- I4<sub>1</sub>/a BaWO<sub>4</sub>(101)/P4<sub>2</sub>/mnm SnO<sub>2</sub>(101) interface: r²SCAN+rVV10 work of separation 1.02 J/m², shortest distance across 2.08 Å, interface dipole -2.17 eV
- Cs<sub>6</sub>AgAuO<sub>2</sub> (space group #187): GGA-PBEsol electron effective mass 0.51 m_e
- Hf<sub>3</sub>O (space group #182): r²SCAN plasma frequency 2.80 eV, rms Fermi velocity 2.95 ×10⁵ m/s, resistivity times mean free path 20.3 ×10⁻¹⁶ Ω m², lowest plasma frequency 2.01 eV, highest plasma frequency 3.93 eV, resistivity times mean free path along best axis 10.3 ×10⁻¹⁶ Ω m²
- Y<sub>5</sub>SiTe<sub>4</sub> (space group #87): r²SCAN+rVV10 interband ε2 (3 eV) 6.3, interband ε2 (5 eV) 8.6
- SrReF<sub>6</sub> (space group #225): r²SCAN energy above hull 0.0 meV/atom, cohesive energy 4.88 eV/atom, density 3.87 g/cm³, formation energy with spin-orbit coupling -3.049 eV/atom
- FeZr6Cl14 (space group Cmce): r²SCAN+rVV10 formation energy -2.01 eV/atom
- LaSc<sub>3</sub>Ag<sub>4</sub> (space group #123): r²SCAN shear modulus 23.9 GPa, Young's modulus 64.9 GPa, Poisson ratio 0.36, density 6.69 g/cm³, hydrostatic bulk modulus 76.0 GPa, universal anisotropy index 0.27
- ThTe<sub>3</sub> (thorium tritelluride) (space group #11): r²SCAN and r²SCAN+rVV10 highest polar longitudinal frequency 190 cm-1
- La<sub>2</sub>MnGa<sub>10</sub> (space group #139): r²SCAN mean Bader charge (La) 1.44 e, mean Bader charge (Mn) 0.17 e, mean Bader charge (Ga) -0.31 e
- cubic diamond (carbon), P at a substitutional site: HSE net spin moment (charge +1) 0 μB, net spin moment (charge 0) 1 μB
- (NH4)2PaF7 (space group P21/c): r²SCAN+rVV10 nearest neighbours (N–H) 1.02 Å, nearest neighbours (H–F) 1.76 Å, nearest neighbours (Pa–F) 2.15 Å
- BaAg<sub>2</sub>BiP (space group #129): r²SCAN+rVV10 permittivity at 633 nm (ε1) 8.5, permittivity at 633 nm (ε2) 6.2
- LaIrCo2 (space group R-3m), on the lattice of LaFeCo2: GGA-PBEsol lowest optical phonon at the zone centre (negative if imaginary) 66.20 cm⁻¹
- SbOF<sub>3</sub> (space group #63): r²SCAN+rVV10 electrons per atom (filled shells, Sb 5s) 0.6, band centre from the valence band top (filled shells, Sb 5s) -8.69 eV, electrons per atom (filled shells, Sb 5p) 0.9, band centre from the valence band top (filled shells, Sb 5p) -5.18 eV, electrons per atom (filled shells, O 2p) 5.2, band centre from the valence band top (filled shells, O 2p) -1.74 eV
- Cu<sub>2</sub>Au<sub>5</sub> (space group #15): r²SCAN magnetic moment 0.00 μB/atom
- ScVO2(SeO3)2 (space group P21/c), N on O's site, site 4e at 0.5 0.57 0.97, in the growth that favours it most: r²SCAN with HSE06 band edges formation energy with Fermi level at valence band top (charge +3) 3.08 eV, formation energy with Fermi level at valence band top (charge +2) 2.87 eV, formation energy with Fermi level at valence band top (charge +1) 3.37 eV, formation energy with Fermi level at valence band top (charge 0) 4.21 eV, formation energy with Fermi level at valence band top (charge -1) 5.78 eV
- SrNi<sub>4</sub>O<sub>8</sub> (space group #166): r²SCAN+U with independent particles and r²SCAN+U's gap, at long wavelengths long-wave birefringence by independent particles 0.617, long-wave refractive index by independent particles 2.72
- Rb<sub>3</sub>SrPu<sub>2</sub>O<sub>9</sub> (space group #8): r²SCAN+U net spin moment (with spin-orbit coupling) 0.91 μB per formula unit
- Hf<sub>4</sub>V<sub>2</sub>Ga<sub>3</sub>C<sub>3</sub> (space group #15): r²SCAN field gradient Vzz (V) 2.19 ×10²¹ V/m², field gradient's asymmetry (V) 0.54, quadrupole coupling size (V) 2.75 MHz, highest NQR line (V) 0.571 MHz
- H<sub>3</sub>O<sub>2</sub> (space group #15): r²SCAN+rVV10 electron density of states mass 5.7 m_e, effective density of conduction states at 300 K 3.4e+20 per cm³, distance to the next conduction band 0.00 eV, hole mass 8.6 m_e, hole density of states mass 15 m_e, effective density of valence states at 300 K 1.4e+21 per cm³
- Ta<sub>3</sub>Cr<sub>2</sub>Ru (space group #123): r²SCAN field gradient Vzz (Cr) 1.63 ×10²¹ V/m², field gradient's asymmetry (Cr) 0.00, quadrupole coupling size (Cr) 5.92 MHz, highest NQR line (Cr) 2.96 MHz, field gradient Vzz (Ru) -3.33 ×10²¹ V/m², field gradient's asymmetry (Ru) 0.00
- ZnAs (space group P-1): r²SCAN absorption of a small sphere in water (400 to 700 nm) 6.6 μm²/μm³, absorption of a small sphere in water (700 to 1350 nm) 2.2 μm²/μm³
- LaTa<sub>2</sub>N<sub>4</sub> (space group #63): HSE calculated band gap with spin-orbit coupling 0.00 eV
- La<sub>2</sub>HfVN<sub>5</sub> (space group #36), (1 0 0) surface plane, top layer La<sub>2</sub>HfVN<sub>5</sub>, then La<sub>2</sub>HfVN<sub>5</sub>: r²SCAN surface energy 1.90 J/m2